* Ta₃Ga₂ (No. 127): PBEsol with spin–orbit coupling ωp 3.6 eV, square root of the mean-square Fermi velocity 0.50 ×10⁶ m/s, electron–phonon coupling-weighted log-average phonon energy ħω_log 15 meV, α²F(ω)/ω-weighted RMS phonon energy 18 meV, EPC constant λ × second moment of the phonon energy ⟨ω²⟩ 60 meV², phonon energy at which the cumulative electron-phonon coupling λ(ω) reaches half its total 14 meV